Simulation summary

La3Al [Pm-3m] by r²SCAN → cell volume V 123.8 Å³, number of atoms in the cell 4
FePdGe2 [P2_1/m] by r²SCAN → unit cell volume (8 atoms) 119.0 Å³, volume per atom 14.87 Å³
Sc2GeSiO7 [Cm] by GGA-PBEsol → cell volume V 262.8 Å³, number of atoms in the cell 22, volume per atom 11.95 Å³
Cu3BiS4 [I-42m] by WC → unit cell volume (16 atoms) 322.0 Å³
Ba2SrF6 [Immm] by WC → unit-cell volume (Z = 2) 330.2 Å³
Al4BN4P [R3m] by MACE-MPA-0 (machine-learned potential) → unit-cell volume (hexagonal axes) 329.1 Å³, number of formula units Z 3
Be8HfNb3 [Fmmm] by PET-MAD-S 1.6 (machine-learned potential) → unit-cell volume (Z = 4) 569.1 Å³, volume per atom 11.86 Å³
MoNiAg2Al6 [Amm2] by HSE → unit-cell volume (Z = 2) 300.4 Å³